Computed values

r2SCAN predicts that tetragonal silver protactinium fluoride Ag4PaF10 (space group I4/m) has a net magnetic moment of 0.07 μB per atom.
r2SCAN gives monoclinic sodium holmium erbium sulfide Na3Ho2ErS6 (space group C2/m) (remark: 4f levels left out) a theoretical least direct gap of 3.07 eV.